HSE12s predicts that the (010) surface of Sc<sub>4</sub>ZrN<sub>5</sub> [No. 71] (d<sub>slab</sub> = 4.5 Å) has an electron work function of 2.15 eV.